We ran DFT-r2SCAN on erbium monosulfide/β-Ga2O3(100) and found that its interface energy is -3.41 J/m². When Ta3B4/β-Ga2O3(001) is calculated with DFT-r2SCAN, the interface energy is 1.59 J/m². When yttrium diboride/3C-SiC(001) is calculated with DFT-r2SCAN, the interface energy is 2.01 J/m². We ran DFT-r2SCAN on YNi/aluminum nitride (000-1) and found that its interface energy is 1.32 J/m².